Computed values

formula; space group; functional; fraction of hole scattering due to polar phonons in the pure crystal at 900 K [%]; best-to-worst-axis S²σ ratio at 900 K from AMSET, at the hole concentration that maximises the best-axis S²σ; p-type PF_max (AMSET, best axis, 900 K) [μW/(cm K²)]; σ (p = 10¹⁹ cm⁻³, 900 K, AMSET) [S/cm]; AMSET-calculated mobility at 900 K for a hole concentration of 10¹⁹ cm⁻³ [cm2/V·s]
MgZrN2; I41/amd; AMSET without the carriers' screening of phonons (r²SCAN's bands fitted to HSE06's, with spin-orbit coupling); 98; 1.8; 19.0; 14; 9